r2SCAN gives GdGa2 (P6/mmm) a unit cell volume (Z = 1) of 63.79 Å³ and a volume per atom of 21.26 Å³. r2SCAN predicts that AgInTe2 (P-4m2) has a unit cell volume of 136.2 Å³ and a number of formula units Z of 1. PBEsol gives Cd6Zn4S6TeSe3 (P1) a volume of the conventional unit cell (20 atoms) of 483.1 Å³. PBE predicts that MgZnTe2 (I-42d) has a unit cell volume of 511.0 Å³ and a number of formula units Z of 4. r2SCAN predicts that Sr5Ga5Si (P-6m2) has a volume of the conventional unit cell of 292.3 Å³ and a number of formula units Z of 1. r2SCAN+D4 predicts that HoTe3 (P21) has a volume of the conventional unit cell of 825.1 Å³ and a number of formula units Z of 6. r2SCAN+U predicts that CrP2O7 (P21) has a cell volume (Z = 2) of 247.2 Å³. SevenNet-0 (machine-learned potential) gives Cd2TeSe (P-4m2) a unit cell volume of 132.2 Å³, a number of atoms in the cell of 4 and a volume per atom of 33.06 Å³. r2SCAN+U+rVV10 predicts that CsFe2Br8 (C2/m) has a cell volume of 776.4 Å³ and a number of atoms in the cell of 22. r2SCAN+U predicts that Na2CoO3 (Cmc21) has a unit-cell volume (24 atoms) of 336.5 Å³. EAM (force field) predicts that Fe3Ni5 (Pm) has a unit-cell volume of 89.29 Å³ and a number of formula units Z of 1. PBE gives Zr3WRu2Si3 (Amm2) a unit cell volume of 293.0 Å³, a number of atoms in the cell of 18 and a volume per atom of 16.28 Å³. r2SCAN predicts that Th2NBiS (I-4m2) has a unit cell volume of 254.0 Å³ and a number of atoms in the cell of 10. r2SCAN+SOC gives Hg4SnSe5 (I4/mmm) a conventional cell volume (Z = 2) of 481.2 Å³. RPBE gives Ca3NSb (Pm-3m) a unit cell volume (5 atoms) of 119.4 Å³. PET-OMat-S+D3(BJ) (machine-learned potential) gives C4H10N2S4 (P21/c) a unit cell volume (Z = 2) of 468.5 Å³.